r2SCAN meta-GGA run on PdTeSe (P2_1/m) finished: mean Bader charge on palladium atoms = 0.05 e, mean Bader charge on tellurium atoms = 0.22 e, mean Bader charge on selenium atoms = -0.26 e
r2SCAN+rVV10 run on amorphous 45.4HfO2·25.9TiO2·20.5SiO2·8.1Al2O3 (remark: a learned potential made the glass) finished: clamped-ion relative permittivity = 3.86, static dielectric constant = 15.4